{"compound": "Ti2MnPd", "space_group": "P4/mmm, No. 123", "method": "r²SCAN", "calculated E_gap [eV]": 0.00}
{"compound": "Sc0.6Ge0.4O1.24N0.31/4H-SiC interface", "method": "r²SCAN", "remark": "a learned potential made the glass", "density of the dielectric [g/cc]": 3.868, "gate dielectric optical permittivity ε_opt": 3.960}
{"compound": "Be2Si2NAs3", "space_group": "C2, No. 5", "method": "SevenNet-l3i5 (machine-learned potential)", "formation energy [eV atom⁻¹]": -0.32}
{"compound": "Mg2CoNb2O8", "space_group": "C2/c", "method": "r2SCAN+U", "remark": "without LO-TO splitting", "highest-frequency Γ mode without LO–TO splitting [cm^-1]": 857}
{"compound": "zinc metal", "space_group": "P6_3/mmc, No. 194", "method": "r²SCAN", "zinc 3d occupation number per atom": 10, "band center ε_3d − E_F of occupied Zn states [eV]": -7.87}
{"compound": "Pb3Ti2O7", "space_group": "I4/mmm, No. 139", "method": "r²SCAN", "E_hull [meV/atom]": 67, "atomisation energy per atom [eV atom⁻¹]": 5.40, "theoretical density [g/cc]": 8.63, "DFT+SOC formation energy [eV atom⁻¹]": -2.177}
{"compound": "Na2Ga7Ge", "space_group": "P-4m2, No. 115", "method": "r²SCAN", "theoretical density [g/cc]": 5.04, "formation energy ΔE_cp relative to the most competing phases [meV/atom]": 30, "atomisation energy per atom [eV atom⁻¹]": 2.74, "electronic DOS g(E_F) [per eV per atom]": 0.21}
{"compound": "BaCuP", "space_group": "P-6m2, No. 187", "method": "r²SCAN", "remark": "without LO-TO splitting", "highest-frequency Γ mode without LO–TO splitting [cm^-1]": 234}